crystal; space group; method; result
NbZr2Ge2; P4/mbm, #127; DFT (r2SCAN); "electrons per atom (filled shells, Ge 4p) 2.9; band centre from the Fermi level (filled shells, Ge 4p) -3.16 eV"
Ga2ZnLa; Pnma, #62; DFT (r2SCAN); "electrons per atom (filled shells, Ga 4s) 1.1; band centre from the Fermi level (filled shells, Ga 4s) -6.54 eV; electrons per atom (filled shells, Ga 4p) 2.5; band centre from the Fermi level (filled shells, Ga 4p) -2.49 eV"